Within r2SCAN and r2SCAN+rVV10, tetragonal C9H20Br5N (#82) is found to have a max. polar LO freq. of 3138 1/cm.
Within DFT (r2SCAN), rhombohedral Ba3(AsO4)2 (#166) is found to have a max. polar LO freq. of 890 1/cm.
tetragonal CaLa2Cu2O6 (#139) was studied in r2SCAN and HSE06, where its max. polar LO freq. equals 716 1/cm.
Within r2SCAN+U and HSE06, monoclinic Sr2V3O9 (#9) is found to have a max. polar LO freq. of 978 1/cm.
tetragonal LaYS2F2 (#99) was studied in DFT (r2SCAN), where its max. polar LO freq. equals 413 1/cm.
Within DFT (r2SCAN), tetragonal SrCa2SbN (#123) is found to have a max. polar LO freq. of 418 1/cm.
Within DFT (r2SCAN), monoclinic GaAl2N3 (#9) is found to have a max. polar LO freq. of 866 1/cm.
triclinic BaFeSn2F8 (#2) was studied in r2SCAN+U and HSE06, where its max. polar LO freq. equals 529 1/cm.
Within r2SCAN and r2SCAN+rVV10, rhombohedral Tl(IO3)3 (#148) is found to have a max. polar LO freq. of 814 1/cm.
C18H20CuN4O6 (P-1) was studied in r2SCAN+rVV10 and HSE06, where its max. polar LO freq. equals 3211 1/cm.
monoclinic FeGa2(PO4)3 (#5) was studied in r2SCAN+U and HSE06, where its max. polar LO freq. equals 1191 1/cm.
monoclinic Ba3P14 (#14) was studied in DFT (r2SCAN), where its max. polar LO freq. equals 465 1/cm.
Within r2SCAN and r2SCAN+rVV10, tetragonal HgCdS2 (#122) is found to have a max. polar LO freq. of 294 1/cm.
Cs2PdAs2 (Cmcm) was studied in r2SCAN and r2SCAN+rVV10, where its max. polar LO freq. equals 288 1/cm.
Within DFT (r2SCAN), triclinic Lu3Y13O24 (#1) is found to have a max. polar LO freq. of 620 1/cm.
Within DFT (r2SCAN), TbInO3 (P63cm) is found to have a max. polar LO freq. of 645 1/cm.
Within DFT (r2SCAN), monoclinic LaY15O24 (#5) is found to have a max. polar LO freq. of 616 1/cm.
Within r2SCAN+U and HSE06, monoclinic NiV2O6·4H2O (#15) is found to have a max. polar LO freq. of 3646 1/cm.
Within r2SCAN and r2SCAN+rVV10, monoclinic CuGa5Te8 (#5) is found to have a max. polar LO freq. of 234 1/cm.
Within DFT (r2SCAN), orthorhombic PbAl2O4 (#40) is found to have a max. polar LO freq. of 950 1/cm.
triclinic CoSb2S2O4F12 (#2) was studied in r2SCAN+U+rVV10 and HSE06, where its max. polar LO freq. equals 1334 1/cm.
Within DFT (r2SCAN), LiGaSi (F-43m) is found to have a max. polar LO freq. of 349 1/cm.
orthorhombic LiGaSiO4 (#33) was studied in DFT (r2SCAN), where its max. polar LO freq. equals 1062 1/cm.
Within r2SCAN and r2SCAN+rVV10, MgGa2Se4 (I-4) is found to have a max. polar LO freq. of 313 1/cm.
Within DFT (r2SCAN), orthorhombic CuPtPS2 (#36) is found to have a max. polar LO freq. of 490 1/cm.
Sr2(CN2)F2 (P-3m1) was studied in DFT (r2SCAN), where its max. polar LO freq. equals 2184 1/cm.
Within r2SCAN and r2SCAN+rVV10, triclinic ZnIn2Te2S2 (#1) is found to have a max. polar LO freq. of 327 1/cm.
Within DFT (r2SCAN), ReTeS (F-43m) is found to have a max. polar LO freq. of 449 1/cm.
Within DFT (r2SCAN), triclinic Li3AlMo2O6(AsO4)2 (#2) is found to have a max. polar LO freq. of 1001 1/cm.
tetragonal SmMg2H7 (#92) was studied in DFT (r2SCAN), where its max. polar LO freq. equals 1372 1/cm.
Within r2SCAN+U and HSE06, triclinic FeW3(PO4)6 (#1) is found to have a max. polar LO freq. of 1291 1/cm.
Within r2SCAN and r2SCAN+rVV10, monoclinic Sb3O2F5 (#13) (remark: has imaginary modes) is found to have a max. polar LO freq. of 704 1/cm.